Computed values

Within LAK, AsSiTi6 in No. 200 is found to have a unit cell volume (8 atoms) of 129.2 Å³ and a volume per atom of 16.15 Å³.

Within r²SCAN, Al6Mg4O12Se in No. 217 is found to have a volume of the unit cell (Z = 2) of 635.7 Å³ and a volume per atom of 13.82 Å³.

CaNaO6WY in No. 4 was studied in r²SCAN, where its volume of the unit cell (20 atoms) equals 254.4 Å³ and its volume per atom equals 12.72 Å³.

Within r²SCAN, CdMgS2 in No. 115 is found to have a conventional cell volume (4 atoms) of 95.92 Å³.

Within LDA, As4SSc4Zn in No. 160 is found to have a unit-cell volume (hexagonal axes) of 755.5 Å³ and a number of formula units Z of 3.

MoSeTe in P-6m2 was studied in PET-OMat-S+D3(BJ) (machine-learned potential), where its unit-cell volume (Z = 2) equals 131.0 Å³.

BiGeSbTe4 in No. 119 was studied in PET-OMat-S (machine-learned potential), where its conventional cell volume (14 atoms) equals 468.5 Å³ and its volume per atom equals 33.47 Å³.

Within r²SCAN, gadolinium oxycarbonate in No. 63 is found to have a cell volume (Z = 4) of 405.1 Å³ and a volume per atom of 12.66 Å³.

MgZnO2 in R-3m was studied in r²SCAN, where its volume of the unit cell (hexagonal axes) equals 114.0 Å³, its number of formula units Z equals 3 and its volume per atom equals 9.500 Å³.

GeS3SeSn in No. 1 was studied in PET-OMat-S (machine-learned potential), where its volume of the conventional unit cell (6 atoms) equals 175.2 Å³.

AlGaP2 in No. 156 was studied in r2SCAN+SOC, where its conventional cell volume equals 245.0 Å³ and its number of atoms in the cell equals 12.

Ga2TeS in R-3m was studied in MACE-MPA-0 (machine-learned potential), where its unit-cell volume (hexagonal axes) equals 270.5 Å³ and its number of formula units Z equals 3.

Hg5S2Se2Te in I-4m2 was studied in PET-MAD-S 1.6 (machine-learned potential), where its conventional cell volume (20 atoms) equals 586.5 Å³.

Within PBEsol, Cu2S in P43212 is found to have a cell volume V of 168.8 Å³ and a number of formula units Z of 4.

Within HSE06, Na2GeBr2Cl2 in Cmmm is found to have a unit cell volume of 386.1 Å³ and a number of formula units Z of 2.

beta-magnesium molybdate was studied in r2SCAN+rVV10, where its cell volume V equals 635.0 Å³, its number of formula units Z equals 8 and its volume per atom equals 13.23 Å³.

Within optB88-vdW, CaGaIrMg in No. 160 is found to have a cell volume (hexagonal axes, 12 atoms) of 264.9 Å³ and a volume per atom of 22.07 Å³.

MnBr2Cl2 in C2/c was studied in r2SCAN+U+rVV10, where its unit cell volume equals 581.4 Å³, its number of formula units Z equals 4 and its volume per atom equals 29.07 Å³.

Within r²SCAN, Si2Te2Ti5 in No. 64 is found to have a unit cell volume (36 atoms) of 635.0 Å³.

2H-CuAlO2 in P63/mmc was studied in AM05, where its unit cell volume (Z = 2) equals 79.65 Å³.

Within PET-OMat-S (machine-learned potential), NiO in R-3m is found to have a conventional cell volume (hexagonal axes) of 56.58 Å³, a number of atoms in the cell of 6 and a volume per atom of 9.430 Å³.

Within rev-vdW-DF2, WAsBr in P-6m2 is found to have a volume of the conventional unit cell (Z = 2) of 119.1 Å³.

Ra2YBiO6 in C2/m was studied in LDA, where its unit cell volume (Z = 2) equals 316.7 Å³.

Within rMS-RPBEl, BaPdInAl in R3m is found to have a volume of the conventional unit cell (hexagonal axes) of 330.5 Å³ and a number of atoms in the cell of 12.

MgSe2Sn4Te3 in No. 160 was studied in MACE-MPA-0 (machine-learned potential), where its unit-cell volume (hexagonal axes, Z = 3) equals 890.6 Å³ and its volume per atom equals 29.69 Å³.

CaLaO6Ti2 in No. 225 was studied in r²SCAN, where its unit cell volume (40 atoms) equals 472.9 Å³.

Within HSE12s, CoPd2PtTe6 in No. 148 is found to have a cell volume (hexagonal axes) of 687.1 Å³, a number of formula units Z of 3 and a volume per atom of 22.90 Å³.

Within r²SCAN, boron subarsenide in No. 63 is found to have a unit cell volume of 518.6 Å³ and a number of atoms in the cell of 56.

Within PET-OMat (a learned potential that was trained on PBE), at its own relaxed structure and not DFT's, iodine monochloride in No. 14 is found to have a conventional cell volume (16 atoms) of 749.9 Å³ and a volume per atom of 46.87 Å³.

BeF6Si in No. 148 was studied in r2SCAN+rVV10, where its volume of the unit cell (hexagonal axes) equals 214.6 Å³, its number of formula units Z equals 3 and its volume per atom equals 8.940 Å³.

Within PBEsol+U, Li2SnN2 in P-3m1 is found to have a volume of the unit cell of 49.98 Å³ and a number of atoms in the cell of 5.

PdPtNi2Si4 in P1 was studied in r²SCAN, where its unit cell volume (Z = 1) equals 107.6 Å³.